Q: What does r²SCAN give for an interstitial F atom (F<sub>i</sub>) in Al<sub>3</sub>O<sub>3</sub>N (R-3m, no. 166)?
A: The change in cell volume induced by one extra fluorine atom is 7.6 Å^3 and the difference in total cell magnetic moment (with minus without one interstitial F atom) is 0.00 μB.